Computed values

Calculations on tetragonal ScGe in I4₁/amd with r2SCAN meta-GGA yield a Δ_SC of 0.076 meV, a London penetration length of 80 nm, a coherence length of 560 nm, a Sommerfeld constant γ including the electron-phonon factor (1 + λ) of 5.1 mJ/(K² mol of formula units), an electronic density of states N(E_F) for both spin directions of 0.76 per eV per atom and a Drude plasma frequency of 3.0 eV.
With r2SCAN meta-GGA, we obtain for monoclinic La₆C₂O₃N in C2/m an average interband dielectric loss factor ε″ over the 800–2500 nm band of 2.9.
With r2SCAN shifted to the HSE06 gap + SOC, we obtain for monoclinic CaYb(CN₂)Br₂ in Cm a principal refractive index at 589 nm (axis inclined 23° to c) of 1.97, a b-axis refractive index at 589 nm of 2.01 and a refractive index for 589 nm light polarised at an angle of 15° to the a-axis of 2.24.
Calculations on tetragonal SrScTiPt₂ in I-4m2 with r2SCAN meta-GGA yield a mean atomic volume of 22.1 Å³ per atom.
With r2SCAN meta-GGA, we obtain for ErPdIn in P-62m a Drude plasma frequency of 3.9 eV, a Fermi velocity v_F (rms) of 0.39 ×10⁶ m/s, an electronic density of states N(E_F) for both spin directions of 0.81 per eV per atom, a λ_e-ph of 0.69, a transport electron-phonon coupling constant of 0.70 and a phonon energy at which the cumulative transport electron-phonon coupling reaches half its total of 10 meV.
With r2SCAN meta-GGA, we obtain for monoclinic double perovskite Sr₂YNbO₆ an E_f of -3.39 eV per atom.
With HSE06 hybrid DFT, we obtain for the tetragonal ZnBeSe₂(100) surface in P-4m2 (terminated by ZnSe over BeSe, from the bulk band edges) a surface EA of 2.63 eV.
Calculations on monoclinic TiMoGeSi₃ in C2 with r2SCAN meta-GGA yield an E_f of -0.39 eV per atom.
Calculations on Ca2BiTaO6 in P21/m with r2SCAN shifted to the HSE06 gap yield a theoretical onset energy in excess of the band gap E_g of 0.16 eV, a direct-transition absorption onset at α = 10 × 10⁴ cm⁻¹ of 3.75 eV, a direct absorption coefficient at 589 nm of 0.00 per μm and a maximum theoretical PV efficiency for a 0.5-micrometer-thick absorber (direct absorption only) of 5.7 %.
With PBEsol+DMFT at 600 K with a fixed double counting, we obtain for rhombohedral ZrTi₂C₂ in R-3m a relative DMFT spectral weight of the magnetic ions at the poorer gap edge (taken as 0 for no gap or a gap set by a wide band) of 0.00 %.
With r2SCAN meta-GGA, we obtain for hexagonal Sr₂NiCuP₂ in P-6m2 a bulk modulus B_0 of 78 GPa.
With r2SCAN meta-GGA, we obtain for Ca2Pt3AuGa4 in P-4m2 an E_f of -0.86 eV per atom.
Calculations on a sheet of Ge2SSe3 with r2SCAN meta-GGA yield a theoretical min. direct gap of 0.432 eV.
Calculations on tetragonal EuBi₂O₄I in P4/mmm with r2SCAN meta-GGA yield a Eu phonon band center of 135 cm-1, a Bi phonon band center of 108 cm-1, an O phonon band center of 370 cm-1 and an I phonon band center of 71 cm-1.
With r2SCAN+rVV10, we obtain for trigonal CaHgUBr₆ in P-31c an effective mass of electrons of 14.00 m_0.
With PBEsol+DMFT, we obtain for Mg6CrMnO8 in P4/mmm a largest long-lived d-shell local moment in the paramagnetic state of 4.816 Bohr magnetons and a maximum short-time (τ = 0) d-shell moment of 4.834 Bohr magnetons.
Calculations on trigonal CoAl₅(BO₃)₆ in P-3 with r2SCAN meta-GGA yield a bulk modulus B_0 of 229 GPa.
With r2SCAN and r2SCAN+rVV10, we obtain for trigonal GaAlTeS in P3m1 a static dielectric constant κ of 8.9.
Calculations on tetragonal Mn₄Cu₂Ga₂N in P4/mmm with r2SCAN meta-GGA yield a manganese 3d occupation number per atom of 5.6, a Mn 3d-band center vs. E_F (occupied states) of -2.94 eV, a copper 3d occupation number per atom of 9.7, a Cu 3d-band center vs. E_F (occupied states) of -3.42 eV, a gallium 4s occupation number per atom of 1.4 and a Ga 4s-band center vs. E_F (occupied states) of -7.00 eV.
With r2SCAN meta-GGA, we obtain for cubic Y₄MgRh in F-43m a second-order elastic constant C11 of 86.3 GPa, a second-order elastic constant C12 of 38.7 GPa and a second-order elastic constant C44 of 23.0 GPa.
Calculations on tetragonal Y₂Co₅Sb₂ in P4/mmm with DFT-LDA yield a net magnetization of 0.42 μB/atom.
Calculations on Fe3Al2Si3O12 in Ia-3d with optB86b-vdW yield a spin magnetic moment of Fe of 3.45 Bohr magnetons.
With r2SCAN meta-GGA, we obtain for hexagonal CsTi₁₈Mo₃C₁₈O₆ in P-62m an energy relative to competing phases of 21 meV per atom and a density of states at the Fermi level of 0.20 per eV per atom.
Calculations on V2CrCo3Ga2 in Pn-3m with r2SCAN meta-GGA yield a density of states at the Fermi energy of 0.31 per eV per atom.